## Al6O (space group #166)
LDA results
unit cell volume (hexagonal axes, 42 atoms): 870.9 Å³

## Bi2Fr3LaO6 (space group #164)
r2SCAN+rVV10 results
volume of the unit cell: 292.7 Å³
number of atoms in the cell: 12

## AlGaN4TiZn (space group #7)
r²SCAN results
unit cell volume (Z = 2): 182.9 Å³

## Ni2GeSi (space group P21/m)
SevenNet-0 (machine-learned potential) results
unit cell volume: 103.2 Å³
number of atoms in the cell: 8

## AlB2-type Si2Y
LDA results
conventional cell volume: 54.17 Å³
number of atoms in the cell: 3

## Cd2Mg6S5Te3 (space group P3m1)
PET-MAD-S 1.6 (machine-learned potential) results
unit-cell volume: 431.8 Å³
number of formula units Z: 1
volume per atom: 26.99 Å³

## VMoN2 (space group P-3m1)
HSE results
unit cell volume: 36.23 Å³
number of formula units Z: 1

## NbZn2Ag (space group P4/mmm)
PET-OMAD-S (machine-learned potential) results
unit cell volume (Z = 1): 61.34 Å³

## P12Sn3Sr14 (space group #146)
r2SCAN+rVV10 results
unit-cell volume (hexagonal axes, 87 atoms): 2390 Å³

## Sr3Ta2O3S4 (space group P63)
GGA-PBEsol results
volume of the conventional unit cell (24 atoms): 483.2 Å³

## AgCsF6Ge (space group #149)
r²SCAN results
volume of the conventional unit cell (Z = 1): 179.5 Å³
volume per atom: 19.94 Å³

## Co2Si2Zr (space group #139)
r²SCAN results
cell volume V: 132.8 Å³
number of atoms in the cell: 10